Computed values

Within HSE, the (010) surface of calcium silver fluoride (CaAgF₃) (Pnma) (outermost layer AgF, subsurface F, from the bulk band edges) is found to have a conduction band minimum below the vacuum level of 3.26 eV.
Within r2SCAN+rVV10, the (001) AsBi₂PSr₆ surface (P2₁/c) (outermost layer a half-occupied layer of Sr₂Bi₂, subsurface 2 Sr, from the bulk band edges) is found to have a conduction band minimum below the vacuum level of 2.79 eV.
The (101̄1) surface of sodium arsenide (Na₃As) (P6₃/mmc) (outermost layer Na, subsurface 2 Na, from the bulk band edges) was studied in r²SCAN, where its conduction band minimum below the vacuum level equals 2.04 eV.
Within r2SCAN+rVV10, the (100) surface of strontium zinc bismuth phosphide (Sr₂ZnBiP) (P2₁/m) (outermost layer P, subsurface Sr, from the bulk band edges) is found to have a conduction band minimum below the vacuum level of 2.67 eV.
Within r²SCAN, the (110) surface of potassium gold carbide (KAuC₂) (P4/mmm) (film thickness 6.0 Å) is found to have a conduction band minimum below the vacuum level of 2.50 eV.
In experiments on MnO2 (β, P42/mnm), the surface electron affinity is 5.29 eV (pyrolytic, n-type, high vacuum after heat treatment). Within GGA-PBEsol, the (110) surface of MnO2 (I4/m) (13.7 Å film) (remark: not the ground state) is found to have a conduction band minimum below the vacuum level of 6.71 eV.
Within r²SCAN, the (001) surface of MgZrNi₂Bi₂ intermetallic (I4̄2d) (outermost layer MgZrBi₂, subsurface 2 Ni, from the bulk band edges) is found to have a conduction band minimum below the vacuum level of 3.37 eV.
The (010) surface of beryllium zinc selenide (Be₂ZnSe₃) (Cc) (film thickness 5.6 Å) was studied in BEEF-vdW, where its conduction band minimum below the vacuum level equals 3.83 eV.
Within r²SCAN, the (100) Ba₂C₃FLaO₉ surface (P2₁/m) (outermost layer 2 O, subsurface O, from the bulk band edges) is found to have a conduction band minimum below the vacuum level of 1.26 eV.
the (001) BNOSr surface (P2₁/c) (outermost layer O, subsurface O and Sr₂B₂N, from the bulk band edges) was studied in HSE, where its conduction band minimum below the vacuum level equals 0.97 eV.
The (001) surface of lanthanum aluminum oxide (LaAl₃O₆) (C2/c) (film thickness 10.9 Å) was studied in MS1, where its conduction band minimum below the vacuum level equals 1.86 eV.
Within HSE, the (111) C₁₂H₁₆AgBF₄N₄O₂ surface (P4̄) (outermost layer N (out of CN), subsurface 2 H (out of CH₂N), a half-occupied layer of C, HF, H, C₃H₃, a half-occupied layer of H and CH, from the bulk band edges) is found to have a conduction band minimum below the vacuum level of 1.25 eV.
The (100) surface of Hf3Sn2S8 (C2/m) (ending in Sn over 4 S, from the bulk band edges) was studied in HSE, where its conduction band minimum below the vacuum level equals 3.94 eV.
the (112̄0) delafossite CuO₂Sc surface (R3̄m) (film thickness 8.0 Å) was studied in r²SCAN, where its conduction band minimum below the vacuum level equals 1.68 eV.
The (100) surface of platinum gallium sulfide (PtGaS) (P2₁) (film thickness 11.0 Å) was studied in GGA-PBEsol, where its conduction band minimum below the vacuum level equals 5.00 eV.
Within HSE, the (11̄0) surface of niobium selenide (Nb₂Se₉) (P1̄) (outermost layer Se, subsurface Se and Se, from the bulk band edges) is found to have a conduction band minimum below the vacuum level of 3.78 eV.
Within r2SCAN+U, the (001) surface of Y2NiAlO6 (P21/c) (ending in half a plane of O over Y2O2, from the bulk band edges) is found to have a conduction band minimum below the vacuum level of 5.47 eV.
Within r²SCAN, the (001) surface of BaBiBS4 (C2/m) (ending in 2 S over B, from the bulk band edges) is found to have a conduction band minimum below the vacuum level of 3.71 eV.
The (110) surface of GeVO4 (Cmmm) (ending in O over V, from the bulk band edges) was studied in r2SCAN+U, where its conduction band minimum below the vacuum level equals 5.50 eV.
Within r2SCAN+U, the (112̄0) surface of strontium manganese fluoride (SrMnF₆) (R3̄m) (outermost layer 2 F, subsurface SrMnF₂, from the bulk band edges) is found to have a conduction band minimum below the vacuum level of 6.04 eV.
The (010) surface of thallium indium iodide (Tl₄InI₅) (Immm) (film thickness 3.4 Å) was studied in HSE, where its conduction band minimum below the vacuum level equals 2.35 eV.
the (100) CaCl₂Cs₂I₂ surface (I4/mmm) (film thickness 10.8 Å) was studied in GGA-PBEsol, where its conduction band minimum below the vacuum level equals 1.53 eV.
Within HSE, the (010) GeHg₂O₄ surface (Fddd) (outermost layer 2 O, subsurface Hg, from the bulk band edges) is found to have a conduction band minimum below the vacuum level of 5.51 eV.
Within r2SCAN+rVV10, the (010) C₈H₇NdO₉ surface (P1̄) (outermost layer Nd, subsurface HO₃, from the bulk band edges) (remark: 4f levels left out) is found to have a conduction band minimum below the vacuum level of 1.27 eV.